Calculated properties

r2SCAN+rVV10 run on KYbAsS4 (space group P21/m) finished: energy above the hull (EAH) = 53 meV/atom, cohesive energy of the solid = 3.80 eV atom⁻¹, D_calc = 3.94 g/cm^3, formation energy with SOC = -1.155 eV atom⁻¹
r²SCAN run on tetragonal BaWO4 (space group I41/amd, tetragonal) finished: energy above the hull (EAH) = 42 meV/atom, cohesive energy of the solid = 6.39 eV atom⁻¹, D_calc = 5.53 g/cm^3, formation energy with SOC = -2.825 eV atom⁻¹ [measured: BaWO4 (I41/a): formation enthalpy -407 kcal/mol (298 K); BaWO4 (tetragonal, I41/a): density 6.4 g/cm³]